Q: What does r2SCAN shifted to the HSE06 gap give for Mo2ErSbO9 (C2/c, #15) (remark: 4f levels left out)?
A: The E_onset (direct absorption, α = 1/μm) is 4.33 eV, the theoretical energy difference ΔE (absorption onset minus band gap) is 0.12 eV, the E_onset (direct absorption, α = 10/μm) is 4.55 eV, the direct absorption coefficient at 589 nm is 0.00 per μm and the ideal solar cell efficiency for a 0.5 μm thick absorber with direct absorption only is 0.0 %.

Q: What does r2SCAN+rVV10 shifted to the HSE06 gap give for C11H15ClN4 (P21)?
A: The E_onset (direct absorption, α = 1/μm) is 5.42 eV, the theoretical energy difference ΔE (absorption onset minus band gap) is 0.00 eV, the E_onset (direct absorption, α = 10/μm) is 5.98 eV, the direct absorption coefficient at 589 nm is 0.00 per μm and the ideal solar cell efficiency for a 0.5 μm thick absorber with direct absorption only is 0.0 %.